Computed values

| Crystal | Symmetry | Method | Remark | Result |
|---|---|---|---|---|
| Tl2CO3 | C2/m | r2SCAN+rVV10 | - | stiffness matrix element C44 6.1 GPa; stiffness matrix element C55 11.6 GPa; stiffness matrix element C66 7.7 GPa; stiffness matrix element C15 -2.6 GPa; stiffness matrix element C25 3.3 GPa; stiffness matrix element C35 -5.3 GPa |
| K2NaFeF6 | Fm-3m | r2SCAN+U | - | T_CW -4.9 K |
| CaGaAl | P-6m2 | r2SCAN | - | mean imaginary part of the interband dielectric function from 800 to 2500 nm 4.8 |
| AgCu2VSe4 | P-42m | r2SCAN | - | 1D u_rms(Ag) at 298 K 0.151 Å; 1D u_rms(Cu) at 298 K 0.127 Å; 1D u_rms(V) at 298 K 0.094 Å; 1D u_rms(Se) at 298 K 0.114 Å |
| non-crystalline SiBOxNy (Si:B = 85:15, O:N = 50:50) | - | r2SCAN+rVV10 | a learned potential made the glass | harmonic vibrational heat capacity per unit mass at 100 K 0.202 J g⁻¹ K⁻¹; harmonic vibrational heat capacity per unit mass at 150 K 0.354 J g⁻¹ K⁻¹; harmonic vibrational heat capacity per unit mass at 200 K 0.493 J g⁻¹ K⁻¹; harmonic vibrational heat capacity per unit mass at 250 K 0.615 J g⁻¹ K⁻¹; harmonic vibrational heat capacity per unit mass at 300 K 0.720 J g⁻¹ K⁻¹; harmonic vibrational heat capacity per unit mass at 400 K 0.881 J g⁻¹ K⁻¹ |
| W4Fe2Ge | I4/mmm | r2SCAN | - | mass density 14.98 g/cm3; ΔE vs. competing phases 57 meV per atom; cohesive energy 6.41 eV atom⁻¹; density of states at the Fermi level 0.47 per eV per atom |
| Nb3AlC2N2 | P3m1 | AM05 | - | density of states N(E) averaged over approximately E_F ± 0.2 eV 0.516 states/eV per atom |
| sodium phosphate monobasic | P21/c | r2SCAN | - | stiffness matrix element C46 4.1 GPa |